Simulation summary

Compound  Symmetry  System  Theory  Result
Pb2CrF7  P21/c  -  r2SCAN+U  hole mass m<sub>h</sub> at 12 degrees from [10−1] 4.0 m_e; hole mass m<sub>h</sub> at 18 degrees from [101] 7.5 m_e; effective hole mass parallel to b 11 m_e
Al2 Cl8 Cs1 Na1  R-3, rhombohedral  -  r2SCAN+rVV10  m<sub>e</sub>* (DOS) 0.43 m_e; N<sub>c</sub> at 300 K 7.2e+18 cm^-3; gap to the next-higher conduction band 1.24 eV; effective mass of a hole (m*<sub>h</sub>) 9.9 m_e; m*<sub>DOS</sub>,h 23 m_e; effective density of states in the valence band at 300 K 2.7e+21 cm^-3
As4 Ba3 Sn2  C2/c, monoclinic  119Sn Mössbauer parameters  r2SCAN+rVV10  Sn isomer shift relative to CaSnO<sub>3</sub> or SnO<sub>2</sub> 1.87 mm/s; electric quadrupole splitting at the tin nucleus 0.86 mm/s; electric field gradient V<sub>zz</sub> at Sn -9.90 ×10²¹ V/m²; η of the EFG at Sn 0.52
Co1 Fe1 O12 V4  P1, triclinic  -  r2SCAN+U  electron effective mass m<sub>e</sub>* at 22° from a 3.6 m_e; electron m* at 22° relative to [10−1] 9.6 m_e; electron m* at 22° relative to [01−1] 13 m_e
Ca2 Ga3 Ge1 Pt4  P-4m2, tetragonal  -  DFT-r2SCAN  volume-specific absorption cross-section σ<sub>abs</sub>/V of a small sphere in H₂O (400–700 nm) 26 μm²/μm³; volume-specific absorption cross-section σ<sub>abs</sub>/V of a small sphere in H₂O (700–1350 nm) 3.8 μm²/μm³
ZnNiAlO4  C2/c  -  r2SCAN+U  high-frequency edge of the phonon DOS 730 1/cm; maximum ω<sub>LO</sub>(Γ) 727 1/cm; centroid of the phonon DOS 417 1/cm; Debye temperature from the mean phonon frequency 800 K; width of the widest forbidden frequency range between phonon bands 0 1/cm; phonon zero-point energy E<sub>ZP</sub> 77.6 meV atom⁻¹
Mo1 Nb1 Se8 Ti2  Cm, monoclinic  -  DFT-r2SCAN  electron spin polarization in an energy window around E<sub>F</sub> 18.08 %
Ruddlesden-Popper barium orthostannate  -  conduction electrons  HSE06 + spin-orbit coupling  Seebeck coefficient (1e+18 cm⁻³ doping, 900 K) -514 μV/K; Seebeck coefficient (1e+19 cm⁻³ doping, 900 K) -318 μV/K; Seebeck coefficient (1e+20 cm⁻³ doping, 900 K) -141 μV/K